First-principles data

compound & symmetry & functional & remark & net moment [μB per formula unit] \\
\hline
MgCdMnO3 & P3m1, #156 & DFT (PBEsol) & another spin order may be lower & 4.89 \\
Mn3Pd3Pt2Ni2 & P4mm, #99 & hybrid DFT (HSE06) & doubtful: it relaxed to a cell whose proportions differ from the given one's by over 8%; another spin order may be lower & 16.13 \\
LiPdBi2 & P-3m1 & r2SCAN+rVV10 & - & 0.00 \\
PtFe4O5 & P2/m & PBE+U & another spin order may be lower & 4.0 \\